DFT results

According to HSE06+SOC, free holes in layered antiperovskite Li7O2Br3 [I4/mmm] has a Seebeck coefficient at 300 K (doping 1e+18 per cm³) of 688 μV/K, a Seebeck coefficient at 300 K (doping 1e+19 per cm³) of 490 μV/K, a Seebeck coefficient at 300 K (doping 1e+20 per cm³) of 293 μV/K and a Seebeck coefficient at 300 K (doping 1e+21 per cm³) of 119 μV/K. According to DFT (r2SCAN), V2PdPt3 [Cmmm] has a formation energy of -0.5 eV/atom. According to DFT (r2SCAN), Mg2InGa5 [Pbam] has an electrons per atom (filled shells, Ga 4p) of 2.2 and a band centre from the Fermi level (filled shells, Ga 4p) of -3.80 eV. According to r²SCAN+rVV10, Pm-3m NdCd(100) on top of Ia-3d Y3Al5O12(100) has a shortest distance across of 2.30 Å and an interface dipole of 0.42 eV.